Simulation summary

Task: estimate the spin-polarised G0W0@r2SCAN result for Sr2CuF6 (No. 64) (start: r²SCAN).
Answer: r²SCAN-based G₀W₀ offset of the lowest unoccupied d level above the conduction band edge 0.00 eV